First-principles data

crystal; symmetry; method; mean interband ε2 from 800 to 2500 nm
V3S; P42/nbc; r2SCAN meta-GGA; 59
Ca7Sb3N2; I4/mmm; r²SCAN+rVV10; 6.4
Hf3Rh2CuZn3; P-62m; r2SCAN meta-GGA; 49
MgRu5Al6; Immm; r2SCAN meta-GGA; 24
Y2Pt3InSi4; P-4m2; r2SCAN meta-GGA; 22
Co2WAl; P4/mmm; r2SCAN meta-GGA; 29
Ca2MgCu3Sn4; P-4m2; r2SCAN meta-GGA; 22
Zr2Pd4Pt; C2/m; r2SCAN meta-GGA; 29
La3Ir2Cu4; C2/m; r2SCAN meta-GGA; 32
PdAuAl; P-62m; r2SCAN meta-GGA; 21
MgRuGa; I4mm; r2SCAN meta-GGA; 17
Ag2Zn; C2/c; r2SCAN meta-GGA; 35